Simulation summary

GaAgSeSO8 [#8] by HSE06 => cell volume (24 atoms) 326.9 Å³